Calculated properties

According to HSE06 hybrid DFT, pyrochlore Y2Ge2O7 in Fd-3m has a magnetic moment of 0.00 μB/atom. According to r2SCAN meta-GGA, orthorhombic CsErCdTe3 in Cmcm (remark: 4f moments left out) has a magnetic moment of 0.00 μB/atom. At the r2SCAN meta-GGA level, cubic Zr3PbH in Pm-3m shows a magnetic moment of 0.15 μB/atom. According to r2SCAN meta-GGA, cubic PtZnSb in F-43m has a magnetic moment of 0.00 μB/atom. According to r²SCAN+rVV10, trigonal HfSeS in P3m1 has a magnetic moment of 0.00 μB/atom. At the r2SCAN meta-GGA level, cubic PaRu3C in Pm-3m shows a magnetic moment of 0.00 μB/atom. At the HSE06 hybrid DFT level, Mg4P2Te in R-3m shows a magnetic moment of 0.00 μB/atom. At the r²SCAN+rVV10 level, triclinic CaSiO(OH)3Cl in P1 shows a magnetic moment of 0.00 μB/atom.